Simulation summary

[hybrid DFT (HSE06)] BaEuMgAs2 (Cmc21): calculated least direct gap = 0.76 eV
[DFT-PBEsol] MnIrCu2 (I4/mmm): lowest optical phonon at the zone centre (negative if imaginary) = 156.2 cm⁻¹
[DFT (r2SCAN)] ZnTaO3F (P-1), self-trapped electron polaron: trapping energy = 0.56 eV, level below conduction band = 1.50 eV, distortion energy = 0.94 eV, hopping barrier = 0.11 eV
[DFT (r2SCAN)] YSc4N5 (C2/m): formation energy = -2.10 eV per atom
[r²SCAN with HSE06 band edges] BiScO3 (R3c), Zr dopant on a Sc site, in the growth environment that most promotes this defect (remark: further charges may be stable): formation energy with Fermi level in mid gap = -0.07 eV
[r²SCAN with HSE06 band edges] Bi2GeO5 (Cmc21), Ge vacancy: zero phonon line (hole capture at charge -1) = 1.99 eV, classical barrier to nonradiative capture (hole capture at charge -1) = 0.06 eV
[DFT (r2SCAN)] HfNbO4 (I-4m2): volume = 13.6 Å³ per atom
[DFT-PBEsol] ordered PbGe0.75Sn0.25 (P3m1): lowest optical phonon at the zone centre (negative if imaginary) = 12.16 cm⁻¹
[optB88-vdW] BaCuAg2In (I4mm), +3% axial strain in the [001] direction: density of states within about 0.2 eV of the Fermi level = 0.533 states/eV per atom
[DFT (r2SCAN)] La segregated on the Ti site at the C49-TiSi2(131)/Si(111) contact interface, 1.3×10¹⁴ atoms/cm² (remark: an idealized interface; this method failed its lab check): segregation energy (from the interior of C49-TiSi2) = -3.45 eV, shift of the electron barrier (doped less clean) = -0.11 eV
[DFT (r2SCAN)] HfZrSb (P4/nmm): states at Fermi level with spin-orbit coupling = 0.64 per eV per atom
[DFT (r2SCAN)] SrAgGa3 (I4mm): plasma frequency = 6.01 eV, rms Fermi velocity = 9.35 ×10⁵ m/s, resistivity times mean free path = 13.0 ×10⁻¹⁶ Ω m², lowest plasma frequency = 5.36 eV, highest plasma frequency = 6.30 eV, resistivity times mean free path along best axis = 11.6 ×10⁻¹⁶ Ω m²